r2SCAN predicts that Rb₂ZnSe₂ (Ibam) (remark: doubtful) has a directionally averaged hole effective mass (harmonic mean) of 1.727 mₑ.
PBEsol predicts that VPdIr2Pt2 (Cm) (2 + 2 superlattice) has a N(E) within ~0.4 eV of E_F of 1.079 states/eV per atom.
r2SCAN predicts that MgTa₂S₄ (Imm2) has a highest electromechanical coupling k² in the thickness-shear mode of 1.2 %, a highest transverse thin-film piezoelectric coefficient e_31,f of 0.28 C m⁻² and a (e_31,f²/ε)_max of 0.75 GPa.
LDA predicts that Sc₂Ti₂GaGe (P4mm) (superlattice with a 1 + 1 repeat) has a magnetic moment of 0.0 Bohr magnetons per atom.
r2SCAN+U predicts that V₂P₃O₁₀ (P2₁/m) has a C44 of 40.0 GPa, a C55 of 69.7 GPa, a C66 of 69.7 GPa, a C15 of 6.8 GPa, a C25 of 27.8 GPa and a C35 of -10.6 GPa.
N12 gives AgCuIn₂S₄ (I4̄2m) (remark: without LO-TO splitting) a highest phonon wavenumber at q = 0 (without LO–TO splitting) of 325 cm-1.
r2SCAN+rVV10 predicts that Fm3̄m K₂O(110) deposited on I4̄2d CuGaSe₂(110) has a work of separation W_sep of 1.25 J/m2, a shortest nearest-neighbour distance across the interface of 1.78 Å and an interface dipole potential of -3.11 eV.
PBEsol gives YAg₂Al₃ (P6/mmm) a V/N of 18 Å³/atom.
r2SCAN+U+rVV10 gives CaMn₅I₁₂ (C2/m) a V/N of 35 Å³/atom.
a learned potential, in random cells that it relaxed and DFT didn't predicts that Pt2ZnGa (P4/mmm) (pair: Ga Zn) has an E_ord (MLIP energies, cells relaxed with the MLIP and not DFT) of 10 meV/atom.
LDA predicts that Cd₂CuP₂O₈(001) surface (P1̄) (thickness t = 19.5 Å) (remark: doubtful: it includes the strain energy of another functional's geometry) has a surface energy of 0.2 J/m2.
r2SCAN gives NdTa₇O₁₉ (P6̄c2) a maximum longitudinal piezoelectric modulus e of 0.05 C m⁻², a max. longitudinal piezo coefficient d of 2.6 pC/N, a max. piezo charge constant d (shear mode) of 5.1 pC/N, a magnitude of the piezoelectric charge constant under hydrostatic pressure of 0.0 pC/N, a max. longitudinal piezo voltage constant g of 8.9 mV m/N and a max. coupling kt² of 0.0 %.
PBEsol predicts that Ti₂V₄Pd₃ (Fmm2) ([010]–[001] shear strain: +1.5%) has a N(E) within ~0.2 eV of E_F of 1.327 states/eV per atom, an energy difference ΔE with respect to the unstrained lattice of 0.863 meV/atom and a shear component of the stress tensor of 1.275 GPa.
r2SCAN with HSE06 band edges gives P on Ge's site in Ge7Si25 (P1) (site 1a at 0.87 0.37 0.75, in the growth that favours it most) a formation energy with the Fermi level at midgap of 0.35 eV.
r2SCAN gives Ti₅Zn₂Sn (I4/mmm) an E_form of -0.3 eV per atom.
r2SCAN predicts that K₂CaSiO₄ (Pca2₁) has a V/N of 16 Å³/atom.